Calculated properties

Within hybrid DFT (HSE06), scheelite-type BaMoO4 (space group I41/a) is found to have a conventional cell volume (Z = 4) of 404.4 Å³.
aluminium arsenite (space group R-3, no. 148) was studied in r²SCAN+D4, where its unit cell volume (hexagonal axes) equals 371.4 Å³, its number of formula units Z equals 6 and its volume per atom equals 12.38 Å³.
Within DFT (r2SCAN), RaPaO3 (space group Pnma, no. 62) is found to have a cell volume V of 364.4 Å³ and a number of formula units Z of 4.
Ba4AsSe3 (space group Pm-3m, no. 221) was studied in r²SCAN+rVV10, where its unit cell volume (8 atoms) equals 290.3 Å³.
Within PBE+U, RbGd2Si4 (space group Ima2, no. 46) is found to have a volume of the unit cell (Z = 8) of 1426 Å³ and a volume per atom of 25.47 Å³.
YRhB2 (space group Pnma, no. 62) was studied in DFT (r2SCAN), where its unit-cell volume equals 200.8 Å³ and its number of atoms in the cell equals 16.
Within PET-OMat-S (machine-learned potential), SrPb4Se4S (space group Immm) is found to have a volume of the unit cell of 594.4 Å³ and a number of atoms in the cell of 20.
Within PET-OMat-S (machine-learned potential), Fe6CdSi (space group R-3m, no. 166) is found to have a volume of the unit cell (hexagonal axes, 24 atoms) of 294.5 Å³.
ordered PbS0.2Se0.8 (space group R3m, no. 160) was studied in rMS-RPBEl, where its conventional cell volume (hexagonal axes) equals 1176 Å³ and its number of atoms in the cell equals 30.
KMoF4 (space group Fdd2, no. 43) was studied in DFT (r2SCAN), where its cell volume (Z = 8) equals 716.2 Å³ and its volume per atom equals 14.92 Å³.
Within r²SCAN+U, Bi2Fe4O9 (space group Pbam) is found to have a unit cell volume (Z = 2) of 410.4 Å³ and a volume per atom of 13.68 Å³.
Within DFT (r2SCAN), ordered LiHf1.5Zr0.5N3 (space group Cm, no. 8) is found to have a volume of the conventional unit cell of 277.1 Å³, a number of atoms in the cell of 24 and a volume per atom of 11.55 Å³.
Ag2ZrCl6 (space group P-31m, no. 162) was studied in r²SCAN+rVV10, where its volume of the unit cell (Z = 1) equals 225.8 Å³.
Within PET-OMat-S (machine-learned potential), In3Al2N4As (space group R3m, no. 160) is found to have a unit cell volume (hexagonal axes) of 481.9 Å³, a number of formula units Z of 3 and a volume per atom of 16.06 Å³.
CoSn (space group P63/mmc, no. 194) was studied in DFT (r2SCAN), where its cell volume V equals 69.20 Å³ and its number of formula units Z equals 2.
RuSi2O7 (space group P1, no. 1) was studied in r²SCAN+rVV10, where its cell volume V equals 1022 Å³ and its number of formula units Z equals 8.
Within DFT (PBE), HfSn2 (space group P6222, no. 180) is found to have a cell volume V of 204.1 Å³ and a number of formula units Z of 3.
CaH2S2 (space group P-3m1, no. 164) was studied in DFT-LDA, where its conventional cell volume (Z = 1) equals 86.45 Å³.
ordered In0.5Al0.5As0.5Sb0.5 (space group Pmn21, no. 31) was studied in DFT (PBE), where its volume of the conventional unit cell equals 238.2 Å³, its number of atoms in the cell equals 8 and its volume per atom equals 29.77 Å³.
Within MACE-MPA-0 (machine-learned potential), MnAu5In (space group P4/mmm, no. 123) is found to have a volume of the unit cell of 138.4 Å³ and a number of formula units Z of 1.
Within r²SCAN+rVV10, 2H-tantalum disulphide is found to have a volume of the conventional unit cell (Z = 2) of 117.0 Å³.
Within DFT (r2SCAN), BaAs2 (space group P6/mmm) is found to have a volume of the unit cell of 85.97 Å³, a number of atoms in the cell of 3 and a volume per atom of 28.66 Å³.
YAl3 (space group Fm-3m) was studied in SevenNet-0 (machine-learned potential), where its volume of the unit cell (Z = 4) equals 305.8 Å³.
TiNbC2 (space group R-3m, no. 166) was studied in AM05, where its conventional cell volume (hexagonal axes) equals 125.3 Å³, its number of formula units Z equals 3 and its volume per atom equals 10.44 Å³.
Within PET-MAD-S 1.6 (machine-learned potential), PtSbAs (space group P213) is found to have a unit-cell volume (12 atoms) of 247.4 Å³.
Within DFT (r2SCAN), RuZrVN2 (space group R3m, no. 160) is found to have a cell volume V (hexagonal axes) of 180.0 Å³ and a number of formula units Z of 3.
SrMnGe (space group P4/nmm, no. 129) was studied in DFT (PBEsol), where its unit-cell volume equals 142.5 Å³ and its number of atoms in the cell equals 6.
Within MACE-MPA-0 (machine-learned potential), GaLu3O6 (space group Cm) is found to have a volume of the conventional unit cell of 272.0 Å³ and a number of atoms in the cell of 20.
dihafnium nitride (space group R-3m, no. 166) was studied in r²SCAN+SOC, where its unit cell volume (hexagonal axes) equals 139.1 Å³ and its number of atoms in the cell equals 9.
SrLaAu4 (space group Immm) was studied in DFT (r2SCAN), where its volume of the conventional unit cell equals 298.8 Å³ and its number of formula units Z equals 2.
SrAg5Te4 (space group Immm, no. 71) was studied in r²SCAN+rVV10, where its conventional cell volume (20 atoms) equals 549.2 Å³ and its volume per atom equals 27.46 Å³.
Within hybrid DFT (HSE06), Fe2Pt3Pd7 (space group C2/m, no. 12) is found to have a cell volume of 352.2 Å³ and a number of formula units Z of 2.